Computed values

Hf2Cu2Ga (P4/mbm)
functional: DFT-r2SCAN
interband imaginary permittivity ε″ at 0.5 eV: 69
interband imaginary permittivity ε″ at 0.75 eV: 40
interband imaginary permittivity ε″ at 1 eV: 33
interband imaginary permittivity ε″ at 1.25 eV: 27
interband imaginary permittivity ε″ at 1.5 eV: 27
interband imaginary permittivity ε″ at 2 eV: 22

Y₂Ni₂In₃ (C2/m, monoclinic)
functional: DFT-r2SCAN
4d orbital population per Y atom (occupied states): 2.1
yttrium 4d band centre (filled states only, Fermi level at zero): -2.01 eV
3d orbital population per Ni atom (occupied states): 8.9
nickel 3d band centre (filled states only, Fermi level at zero): -1.75 eV
5s orbital population per In atom (occupied states): 1.1
indium 5s band centre (filled states only, Fermi level at zero): -6.12 eV

monoclinic Lu₂SiO₅(101̄) on cubic InP(110)
functional: r2SCAN+rVV10 with HSE06 band edges
barrier height for holes going from Lu₂SiO₅ to InP: -2.42 eV
barrier height for electrons going from InP to Lu₂SiO₅: 2.72 eV

antiperovskite Sr₃NBi, Si incorporated on the N sublattice (SiN), 1 in 7
functional: PBEsol+D3
remark: doubtful
cell spin magnetic moment: 0.134 μB
largest local spin magnetic moment μ_spin: 0.050 μB

K₂Hg₃Ge₂S₈ (C2, monoclinic)
functional: r2SCAN+rVV10 shifted to the HSE06 gap
calculated blueshift of the absorption onset from the bandgap: 0.91 eV
absorption threshold for vertical transitions at α = 10 μm⁻¹: 3.63 eV
linear absorption coefficient (direct transitions, 589 nm): 0.00 per μm
ideal solar cell efficiency for a 0.5 μm thick absorber with direct absorption only: 1.9 %

Cr₂UTcO₈ (Cmmm, orthorhombic)
functional: DFT-HSE06
largest magnitude of the magnetisation integrated over one Cr-centred atomic sphere: 2.44 μB
largest magnitude of the magnetisation integrated over one Tc-centred atomic sphere: 0.63 μB

amorphous Si58Sr42 oxide
functional: DFT-r2SCAN
remark: a learned potential made the glass
formation energy per atom (ΔE_f): -3.112 eV/atom

TaW₃B₄ (Pmm2, orthorhombic), (111) face
functional: DFT-r2SCAN
non-dissociative H₂O adsorption energy with the r2SCAN functional: -0.98 eV

Y₂Hf₂Ir₃ (R3̄m, rhombohedral)
functional: MS2
calculated electronic band gap: 0.00 eV

Al2SeSH2 (P1)
functional: rVV10
remark: doubtful
conduction-band effective mass: 0.67 m_e

ordered PbSnSeS₀.₅Te₀.₅ (Cm, monoclinic), +1% biaxial strain in the (001) plane
functional: DFT-HSE06
remark: doubtful: the cells may differ in a second way, such as a distortion that only some of them made, so their differences needn't come from the stated change
lowest Γ-point phonon frequency excluding acoustic modes (imaginary reported as negative): -52.83 cm-1

monoclinic HfO₂ (P2₁/c, monoclinic), complex formed by C incorporated on the O sublattice and N incorporated on the O sublattice (CO–NO)
functional: DFT-HSE06
remark: C_O–N_O(+7) may not be converged; the host may rearrange around C_O(+6); C_O(+6) may not be converged; the host may rearrange around N_O(+6); N_O(+6) may not be converged; a level of C_O–N_O may be missing
E_b (positive = bound) for Fermi level at the host's own trapped hole's level: -4.22 eV

Zn₇Ga₃ (P1̄, triclinic)
functional: DFT-r2SCAN
interband imaginary permittivity ε″ at 0.5 eV: 84
interband imaginary permittivity ε″ at 0.75 eV: 75
interband imaginary permittivity ε″ at 1 eV: 60
interband imaginary permittivity ε″ at 1.25 eV: 49
interband imaginary permittivity ε″ at 1.5 eV: 39
interband imaginary permittivity ε″ at 2 eV: 35

FeAu₂ (I4/mmm, tetragonal)
functional: DFT-r2SCAN
mean Bader basin volume V_Bader of Fe: 10.9 Å³
mean Bader basin volume V_Bader of Au: 18.5 Å³

BaMgIn (P4/nmm)
functional: DFT-r2SCAN
bulk modulus K: 27 GPa

VAu₆Cu (P4/mmm, tetragonal)
functional: rMS-RPBEl
calculated electronic band gap: 0.00 eV

A-site-ordered BaYMn₂O₆ (C2/m, monoclinic)
functional: r2SCAN+U
remark: metallic, and in good metals electrons carry most of the heat
Pugh's ratio B/G: 2.09
longitudinal wave velocity: 6.64 km/s
shear wave velocity: 3.59 km/s
Debye sound velocity v_D: 4.01 km/s
Debye temperature: 527 K
minimum lattice thermal conductivity κ_min: 1.5 W/(m·K)

Ac₅Np₂O₁₂ (P1, triclinic)
functional: r2SCAN+U
magnetization: 0.17 T

SrLaAu₃ (Cmcm, orthorhombic)
functional: DFT-r2SCAN
density of states at the Fermi energy: 0.49 per eV per atom

Cu₁₀Zn₂Sb₄S₁₃ (I4̄2m, tetragonal)
functional: DFT-r2SCAN
conduction-band effective mass: 0.77 m_e

ScZrFeCo (P4mm, tetragonal)
functional: DFT-r2SCAN
magnitude of e²qQ/h at the Zr site: 15.7 MHz
highest-frequency Zr NQR line: 4.70 MHz
electric field gradient V_zz at Fe: -0.84 ×10²¹ V/m²
η of the EFG at Fe: 0.00
electric field gradient V_zz at Co: -2.30 ×10²¹ V/m²
η of the EFG at Co: 0.00

CrNi₄ (I4/m, tetragonal)
functional: BEEF-vdW
density of states within about 0.2 eV of the Fermi energy: 1.347 states/eV per atom
shear modulus (VRH average): 96.18 GPa
VRH Young's modulus: 250.1 GPa
elastic stiffness coefficient c11: 312.8 GPa
elastic stiffness coefficient c12: 138.4 GPa
elastic stiffness coefficient c13: 171.9 GPa

FeNi₃ (P4/mmm, tetragonal)
functional: DFT-r2SCAN
magnetization: 1.33 T
spin polarization at the Fermi level: -75 %
experiment: FeNi3 (Cu3Au (L1_2) type, ordered, Pm-3m): saturation magnetisation 1.265 T (298 K)

Sc₅Sn₃ (P6₃/mcm, hexagonal)
functional: DFT (LDA)
formation energy from the elements: -0.77 eV/atom

amorphous Al2O3, Ga on Al's site, mean over sites
functional: DFT-r2SCAN
remark: the same calculation in HSE06 failed its lab check; a learned potential made the glass
(+/0) level relative to the valence band maximum: -0.17 eV
(0/−) level relative to the valence band maximum: 4.66 eV
(−/2−) level relative to the valence band maximum: 3.35 eV
(0/2−) level relative to the valence band maximum: 4.01 eV

SiS₂ (P2₁/c, monoclinic), O incorporated on the S sublattice (OS), site 4e at 0.25 0.14 0.49, in the growth that favours it most
functional: r2SCAN+rVV10 with HSE06 band edges
formation energy with the Fermi level at midgap: 0.47 eV

CuCd₂GaTe₄ (I4̄, tetragonal)
functional: DFT (LDA)
lowest Γ-point phonon frequency excluding acoustic modes (imaginary reported as negative): 41.62 cm-1

MoSiP3O11 (R-3c), at 600 K
functional: r2SCAN+U
cutoff frequency for 50% of the phonon heat transport: 48 cm-1
cutoff frequency for 90% of the phonon heat transport: 197 cm-1

MnRh (Pm-3m)
functional: MGGAC
density of states within about 0.2 eV of the Fermi energy: 0.913 states/eV per atom
mean magnitude of the group velocity on the Fermi surface: 4.052 10⁵ m/s
DOS spin polarization near E_F: 51.06 %
largest local spin magnetic moment μ_spin: 3.856 μB
experiment: MnRh (tetragonal CuAu (L1_0) type, P4/mmm): ordered moment 2.3 μB (for Mn, 77 K, neutron diffraction)

ordered In₀.₁₂₅Ga₀.₈₇₅As (F4̄3m, cubic), Ga 2p3/2 core electrons
functional: DFT-HSE06
E_B measured from E_VBM: 1113.74 eV

Cs₅CuO₂Se (P4/mmm, tetragonal)
functional: r2SCAN+rVV10
mean atoms-in-molecules (AIM) charge on Cs: 0.76 e
mean atoms-in-molecules (AIM) charge on Cu: 0.33 e
mean atoms-in-molecules (AIM) charge on O: -1.33 e
mean atoms-in-molecules (AIM) charge on Se: -1.47 e

GaN, complex formed by Ca incorporated on the Ga sublattice and Ge incorporated on the Ga sublattice (CaGa–GeGa)
functional: DFT-HSE06
remark: shallow levels aren't counted
highest stable charge state: 1 e
lowest stable charge state: 0 e